Calculated properties

With r²SCAN, we obtain for InGa7O12 (indium gallium oxide) (P-1, no. 2) a per-axis rms displacement of In atoms from equilibrium at 298 K of 0.066 Å, a per-axis rms displacement of Ga atoms from equilibrium at 298 K of 0.065 Å and a per-axis rms displacement of O atoms from equilibrium at 298 K of 0.074 Å.